Calculated properties

Formula	Symmetry	Functional	Result
Hf3ZrN2	Amm2	HISS	cell volume V 185.2 Å³; number of atoms in the cell 12; volume per atom 15.44 Å³
RuGa3	P4_2/mnm	r2SCAN meta-GGA	cell volume V (Z = 4) 280.8 Å³
TiPtTe4	P2/m	DFT-LDA	cell volume V 152.8 Å³; number of formula units Z 1; volume per atom 25.47 Å³
NaPt2Se3	R-3m	HSE06 hybrid DFT	cell volume V (hexagonal axes, Z = 6) 841.5 Å³
HfZrGeSiO8	I-4	DFT (PBEsol)	cell volume V 241.4 Å³; number of atoms in the cell 24; volume per atom 10.06 Å³
RhV26N27	P-6m2	r2SCAN meta-GGA	cell volume V 461.7 Å³; number of formula units Z 1; volume per atom 8.550 Å³
La2Ru4ZnGe3	P-4m2	DFT (PBEsol)	cell volume V 181.7 Å³; number of atoms in the cell 10
B33 HfPt	Cmcm	r2SCAN meta-GGA	cell volume V (8 atoms) 148.9 Å³
ZrWO5	Pm	PET-MAD-S 1.6 (machine-learned potential)	cell volume V 94.91 Å³; number of atoms in the cell 7
TlSc4Se3	P63/mmc	DFT (PBEsol)	cell volume V (16 atoms) 333.3 Å³
ordered KGa0.5Al0.5O2	P2/m	r2SCAN meta-GGA	cell volume V 92.89 Å³; number of atoms in the cell 8
A15 vanadium-gallium	Pm-3n	MACE-MPA-0 (machine-learned potential)	cell volume V 109.3 Å³; number of formula units Z 2; volume per atom 13.66 Å³
CdPbSTe	R3m	DFT-LDA	cell volume V (hexagonal axes, Z = 3) 307.8 Å³
CuAlMo2S8	P2	DFT (PBE)	cell volume V (Z = 1) 212.1 Å³
MnCoB	Ima2	SevenNet-0 (machine-learned potential)	cell volume V 106.7 Å³; number of formula units Z 4; volume per atom 8.888 Å³
V4CrMn	P4/mmm	SCAN+rVV10	cell volume V (6 atoms) 73.03 Å³
bixbyite gadolinia	-	HSE06+D3	cell volume V (80 atoms) 1227 Å³; volume per atom 15.34 Å³
SnGeSi4	Imm2	DFT-LDA	cell volume V (Z = 2) 266.0 Å³
hafnium monosulfide	I4_1md	r2SCAN meta-GGA	cell volume V 136.9 Å³; number of atoms in the cell 8
α-silicon nitride	-	PET-OMat-S (machine-learned potential)	cell volume V (Z = 4) 298.7 Å³; volume per atom 10.67 Å³
CsPt3In2Ga2	P4mm	r2SCAN+rVV10	cell volume V 188.8 Å³; number of atoms in the cell 8
Nb5Mo3	P4/mmm	DFT-LDA	cell volume V 131.6 Å³; number of formula units Z 1
TiAg4Al	Cmmm	r2SCAN meta-GGA	cell volume V (12 atoms) 198.1 Å³
PtNi2In	I-4m2	DFT (PBEsol)	cell volume V 110.0 Å³; number of formula units Z 2